Simulation summary

Formula & Symmetry & Theory & Result \\
\hline
Li2AgPSe4 & I-42m & PBEsol & Im(ñ) at 193 nm 1.495; n_avg (long-wavelength limit, mean over directions) 2.683 \\
HI₃ & P2₁/m & r²SCAN+D3(BJ) & Im(ñ) at 193 nm 0.559 \\